Task: estimate the r2SCAN meta-GGA result for MnPt2Zn6 (space group C2/m, no. 12).
Answer: formation energy -0.36 eV per atom

Task: estimate the r2SCAN+U result for CrO(PO4) (space group Pnma, no. 62).
Answer: magnetic moment 0.00 μB per atom

Task: estimate the r2SCAN meta-GGA result for Mn2Pt9Cu (space group P4/mmm, no. 123).
Answer: nearest neighbours (Pt–Cu) 2.74 Å, nearest neighbours (Pt–Pt) 2.74 Å and nearest neighbours (Mn–Pt) 2.75 Å

Q: What does r2SCAN+SOC give for Ba8As3PBr4 (space group R-3m, no. 166)?
A: The valence spin splitting is 0.00 meV, the valence spin splitting coefficient α is 0.00 eV Å, the conduction spin splitting is 0.00 meV and the conduction spin splitting coefficient α is 0.00 eV Å.

Task: estimate the r2SCAN meta-GGA result for Sr3CaRh8 (space group R3m).
Answer: volume 18.6 Å³ per atom

Task: estimate the r2SCAN and r2SCAN+rVV10 result for Sr12Bi4PN3 (space group Im-3m, no. 229) (remark: has imaginary modes).
Answer: electronic permittivity 9.89, ionic permittivity 27.3, refractive index 3.14, birefringence 0.000, reflectance below the gap 0.268 and electronic polarisability 108 Å³ per formula unit

Q: What does r2SCAN+rVV10 shifted to the HSE06 gap give for KLiY2Se4 (space group Cmcm, no. 63)?
A: The refractive index at long wavelengths is 2.36, the electronic permittivity is 5.58, the refractive index at 589 nm is 2.53, the birefringence at long wavelengths is 0.048, the birefringence at 589 nm is 0.071 and the onset of direct absorption at 1 per μm is 2.78 eV.

Q: What does HLE16 give for C18H16O4S2 (space group P2_1/c, no. 14) (at 4 GPa) (remark: doubtful)?
A: The hole mass (harmonic mean over directions) is 3.273 m_e.

Task: estimate the r2SCAN meta-GGA result for Cd2Hg2ZnS5 (space group R3m, no. 160) (remark: without LO-TO splitting).
Answer: highest zone-center phonon 320 cm⁻¹

Task: estimate the HSE06+SOC result for BaYCuSeS2 (space group Cmcm, no. 63).
Answer: undoped conductivity over relaxation time (a, 900 K) 4.4e-05 ×10¹⁸ per Ω m s, undoped conductivity over relaxation time (b, 900 K) 1.4e-05 ×10¹⁸ per Ω m s and undoped conductivity over relaxation time (c, 900 K) 2.2e-05 ×10¹⁸ per Ω m s

Q: What does r2SCAN meta-GGA give for ordered MnAs3.5P0.5 (space group P1, no. 1)?
A: The formation energy is -0.08 eV per atom.

Q: What does r2SCAN meta-GGA give for CaMg3O4 (space group Pmmm, no. 47) (at 600 K)?
A: The median free path (heat carriers) is 12 nm, the median speed (heat carriers) is 5.2 km/s and the median lifetime (heat carriers) is 2.1 ps.